Calculated properties

ZnAuCuTi (F-43m)
functional: r²SCAN
Ti 3d orbital occupancy per atom: 3.2
occupied Ti 3d band center relative to the Fermi level: -1.95 eV
Cu 3d orbital occupancy per atom: 9.7
occupied Cu 3d band center relative to the Fermi level: -3.12 eV
Au 5d orbital occupancy per atom: 9.6
occupied Au 5d band center relative to the Fermi level: -5.58 eV